Calculated properties

1. TlZr2N (No. 166): DFT-r2SCAN unit cell volume (hexagonal axes) 213.7 Å³, number of atoms in the cell 12
2. BeRh3Pa (No. 221): DFT-r2SCAN unit cell volume 75.25 Å³, number of atoms in the cell 5
3. ScAg2 (I4/mmm): PBE+D3 unit cell volume (6 atoms) 108.6 Å³, volume per atom 18.10 Å³
4. Zn2MgO3 (No. 157): DFT-PBEsol unit cell volume (Z = 2) 142.3 Å³, volume per atom 11.86 Å³
5. ScSbS3 (No. 11): HSE06+D3 unit cell volume 220.4 Å³, number of formula units Z 2
6. AlScGe (No. 139): DFT-PBEsol unit cell volume (Z = 4) 211.1 Å³
7. BeThSiO5 (P21/c): DFT-r2SCAN unit cell volume (Z = 4) 372.8 Å³
8. Sr2Cs2PAs (No. 99): PET-OMAD-S (machine-learned potential) unit cell volume 231.5 Å³, number of formula units Z 1
9. gamma′-Ni3Ti: EAM (force field) unit cell volume 48.80 Å³, number of atoms in the cell 4
10. Sn3As4 (P-43m): DFT-PBEsol unit cell volume (Z = 1) 189.0 Å³, volume per atom 26.99 Å³
11. CdHg2ZnTe4 (R3m): MACE-MPA-0 (machine-learned potential) unit cell volume (hexagonal axes) 842.4 Å³, number of formula units Z 3, volume per atom 35.10 Å³
12. SnAg2BaS4 (No. 23): DFT-r2SCAN unit cell volume 406.7 Å³, number of formula units Z 2
13. ZrGaNaO4 (No. 26): DFT-r2SCAN unit cell volume (28 atoms) 315.0 Å³, volume per atom 11.25 Å³
14. CaNaCl3 (No. 161): DFT-PBEsol unit cell volume (hexagonal axes, 30 atoms) 776.4 Å³
15. CaCu2Al (P63/mmc): DFT-r2SCAN unit cell volume 153.6 Å³, number of atoms in the cell 8
16. CoU (No. 199): DFT-r2SCAN unit cell volume (16 atoms) 245.1 Å³
17. AgSe2O5 (No. 15): rev-vdW-DF2 unit cell volume 483.8 Å³, number of atoms in the cell 32
18. GaPtTi (No. 194): optB88-vdW unit cell volume 93.61 Å³, number of formula units Z 2
19. PbSi3C4 (No. 156): GFN1-xTB (tight binding) unit cell volume 100.9 Å³, number of atoms in the cell 8
20. Cs2K2CdP2 (R-3m): DFT-PBEsol unit cell volume (hexagonal axes) 828.1 Å³, number of formula units Z 3, volume per atom 39.43 Å³
21. Zn2HgMg3S2Se4 (No. 1): r2SCAN+D4 unit cell volume 288.5 Å³, number of atoms in the cell 12
22. Ga2Cs5 (No. 123): DFT-r2SCAN unit cell volume (21 atoms) 1612 Å³
23. Ta2CO (P-3m1): DFT-PBEsol unit cell volume 88.90 Å³, number of formula units Z 2
24. CuIrHf (No. 63): DFT-r2SCAN unit cell volume (12 atoms) 192.8 Å³
25. Co4NbTa (No. 164): PET-OMat-S (machine-learned potential) unit cell volume 151.8 Å³, number of formula units Z 2
26. VHfO4 (No. 7): SevenNet-0 (machine-learned potential) unit cell volume (12 atoms) 138.7 Å³, volume per atom 11.56 Å³
27. Cs-I: vdW-DF unit cell volume (2 atoms) 171.3 Å³
28. Ga2AlPAs2 (No. 119): GFN1-xTB (tight binding) unit cell volume (Z = 2) 272.0 Å³, volume per atom 22.67 Å³
29. Zn5TiSb (No. 123): DFT (LDA) unit cell volume (Z = 1) 114.7 Å³
30. CdHgZn2Se3Te (P1): PET-MAD-S 1.6 (machine-learned potential) unit cell volume 217.5 Å³, number of formula units Z 1, volume per atom 27.19 Å³
31. HgZnS2 (P3m1): DFT-PBEsol unit cell volume 88.79 Å³, number of formula units Z 1
32. WSnO5 (No. 38): DFT-PBEsol unit cell volume (14 atoms) 195.7 Å³